First-principles data

Sr2ThP2 (R-3m)
functional: PBE
mass per unit volume: 4.68 g/cc
formation energy ΔE_cp relative to the most competing phases: 15 meV per atom
cohesive energy of the solid: 4.45 eV/atom
total density of states (TDOS) at E_F: 0.49 per eV per atom

Rb2Cu9S6 (C2)
functional: r2SCAN
mass per unit volume: 5.21 g/cc
formation energy ΔE_cp relative to the most competing phases: 49 meV per atom
cohesive energy of the solid: 3.65 eV/atom
total density of states (TDOS) at E_F: 0.39 per eV per atom

ScW3Re2B4 (P42/mmc)
functional: r2SCAN
mass per unit volume: 14.57 g/cc
cohesive energy of the solid: 7.19 eV/atom
total density of states (TDOS) at E_F: 0.47 per eV per atom

NaMgPdH6 (F-43m)
functional: r2SCAN
mass per unit volume: 3.41 g/cc
formation energy ΔE_cp relative to the most competing phases: 139 meV per atom
cohesive energy of the solid: 2.44 eV/atom
total density of states (TDOS) at E_F: 0.19 per eV per atom

RbNaCoO3 (P21/m)
functional: r2SCAN+U
mass per unit volume: 3.62 g/cc

BPS3 (P213)
functional: r2SCAN
mass per unit volume: 1.43 g/cc
cohesive energy of the solid: 4.04 eV/atom

GdGa2 (P6/mmm)
functional: r2SCAN
mass per unit volume: 7.72 g/cc
cohesive energy of the solid: 3.98 eV/atom
total density of states (TDOS) at E_F: 0.36 per eV per atom

MnNi3C (Pm-3m)
functional: r2SCAN
mass per unit volume: 7.55 g/cc
formation energy ΔE_cp relative to the most competing phases: 131 meV per atom
cohesive energy of the solid: 4.99 eV/atom
total density of states (TDOS) at E_F: 1.04 per eV per atom

Ba5Bi3 (P63/mcm)
functional: PBE
mass per unit volume: 5.99 g/cc
formation energy ΔE_cp relative to the most competing phases: -31 meV per atom
cohesive energy of the solid: 3.05 eV/atom
total density of states (TDOS) at E_F: 0.10 per eV per atom
measured: density 6.31 g/cm³ (Mn5Si3 type, X-ray diffraction)

TaWO5I (Cm)
functional: r2SCAN
mass per unit volume: 7.05 g/cc
formation energy ΔE_cp relative to the most competing phases: 103 meV per atom
cohesive energy of the solid: 6.15 eV/atom

NaPtCrO4 (P21/m)
functional: r2SCAN+U
mass per unit volume: 6.33 g/cc
formation energy ΔE_cp relative to the most competing phases: 16 meV per atom

LiCaBO3 (P63/m)
functional: r2SCAN
mass per unit volume: 2.57 g/cc
cohesive energy of the solid: 5.90 eV/atom

Zr2RuPtSb2 (R3m)
functional: r2SCAN
mass per unit volume: 9.40 g/cc
formation energy ΔE_cp relative to the most competing phases: 7 meV per atom
cohesive energy of the solid: 5.76 eV/atom

BiIO4 (C2/m)
functional: r2SCAN+rVV10
mass per unit volume: 7.46 g/cc
formation energy ΔE_cp relative to the most competing phases: 82 meV per atom
cohesive energy of the solid: 3.35 eV/atom

alpha-LaB3O6
functional: r2SCAN
mass per unit volume: 4.20 g/cc
formation energy ΔE_cp relative to the most competing phases: 2 meV per atom
cohesive energy of the solid: 6.93 eV/atom
measured: density 4.219 g/cm³ (single crystal, calculated from X-ray cell)

KYTe2 (R-3m)
functional: PBEsol
mass per unit volume: 4.634 g/cc
mean nearest-neighbor separation: 3.170 Å
length of lattice vector a: 4.421 Å
unit-cell parameter c: 24.34 Å
average nearest-neighbor distance at the 6-coordinate Y site: 3.070 Å